DFT results

Ca8CuN2 (#12) | r²SCAN | daylight transmittance of a 10 nm film: 60 % | spectral width of the indefinite-permittivity range: 0.00 eV | absorptive part ε2 of the interband dielectric function averaged from 800 to 2500 nm: 19
BaTe3 (P-421m) | HSE06, with r2SCAN's spin-orbit correction | calculated absorber band gap in the cell: 1.38 eV
ScNi4Cu (#216), 4 GPa | HISS | lowest ω_opt(Γ) (< 0 if imaginary): 124.2 cm-1
ScMg3Cu8 (#160) | r²SCAN | G-modulus: 40.7 GPa | elastic modulus (E): 108 GPa | transverse contraction ratio: 0.33 | density: 6.11 g/cm3 | modulus of hydrostatic compression: 108 GPa | Ranganathan–Ostoja-Starzewski anisotropy index: 0.56
CaLaCd2Si2 (#44) | r²SCAN (remark: doubtful: the cell and its end members may not have kept one structure) | mixing enthalpy with respect to P63/mmc LaCdSi and P63/mmc CaCdSi: 23.54 meV atom⁻¹
ordered SrSe0.25S0.75 (#12), S vacancy defect (VS), crystallographic site 2d, (x, y, z) = (0, 0.5, 0.5) | DD-RSH-CAM (remark: further charges may be stable) | (+2/+1) thermodynamic transition level above the valence band edge: 2.18 eV | (+2/+1) thermodynamic transition level below the conduction band edge: 1.86 eV | (+1/0) thermodynamic transition level above the valence band edge: 3.27 eV | (+1/0) thermodynamic transition level below the conduction band edge: 0.77 eV
TiN(100)/Ba2Nb5O9(001) interface | r2SCAN+rVV10 | work of separation per unit area: 2.57 J/m² | shortest distance across the interface: 2.10 Å | interfacial contact potential: -0.321 eV
Sr2Zr7O16 (#148), Zr-on-Sr antisite defect (ZrSr) | HSE | (+2/0) thermodynamic transition level above the valence band edge: 4.36 eV | (+2/0) thermodynamic transition level below the conduction band edge: 1.30 eV
Sc6In2CO (#225) | r²SCAN | Sc 3d projected DOS at the Fermi level (states/eV per Sc atom): 0.76 | In 5s projected DOS at the Fermi level (states/eV per In atom): 0.001 | In 5p projected DOS at the Fermi level (states/eV per In atom): 0.008 | C 2p projected DOS at the Fermi level (states/eV per C atom): 0.026 | O 2p projected DOS at the Fermi level (states/eV per O atom): 0.023
HfTe3(001)/Rh(100) interface, fit 3 | r2SCAN+rVV10 | work of separation per unit area: 2.35 J/m² | shortest distance across the interface: 2.55 Å | interfacial contact potential: -0.313 eV
Sc3AsTe3 (#11), electrons | r2SCAN + SOC (remark: The undoped crystal's own electrons and holes change the coefficient by 10 μV/K or more up to 10²⁰ per cm³ at 300 K, up to 10²¹ at 600 K and up to 10²¹ at 900 K, and the second set's often at heavier doping and lower temperature too. Those values hang on the overlap, and on giving electrons and holes the same relaxation time. r2SCAN can close a real gap) | Seebeck coefficient at 600 K and a carrier concentration of 1e+18 cm⁻³: -16 μV K⁻¹ | Seebeck coefficient at 600 K and a carrier concentration of 1e+19 cm⁻³: -17 μV K⁻¹ | Seebeck coefficient at 600 K and a carrier concentration of 1e+20 cm⁻³: -22 μV K⁻¹ | Seebeck coefficient at 600 K and a carrier concentration of 1e+21 cm⁻³: -33 μV K⁻¹
monoclinic terbium oxide hydroxide, electrons | HSE | Seebeck coefficient at 600 K and a carrier concentration of 1e+18 cm⁻³: -483 μV K⁻¹ | Seebeck coefficient at 600 K and a carrier concentration of 1e+19 cm⁻³: -288 μV K⁻¹ | Seebeck coefficient at 600 K and a carrier concentration of 1e+20 cm⁻³: -117 μV K⁻¹
SrPdSn2Si (#107) | r²SCAN (remark: metallic, and in good metals electrons carry most of the heat) | K/μ: 2.37 | longitudinal wave speed cL: 4.16 km/s | vt: 2.16 km/s | Debye-averaged speed of sound: 2.42 km/s | Debye temperature θD: 252 K | minimum lattice thermal conductivity: 0.58 W/(m·K)
ZrCo6P4 (#187) | LDA | DOS near EF (about ±0.4 eV): 0.675 states/eV per atom
MgVP2O7 (#14) | r2SCAN+U | stiffness matrix element C11: 233 GPa | stiffness matrix element C12: 101 GPa | stiffness matrix element C13: 75.7 GPa | stiffness matrix element C22: 211 GPa | stiffness matrix element C23: 69.8 GPa | stiffness matrix element C33: 196 GPa
NaYS2(0001)/InS(010) interface | r2SCAN+rVV10 | work of separation per unit area: 0.30 J/m² | shortest distance across the interface: 2.88 Å | interfacial dipole energy: -1.71 eV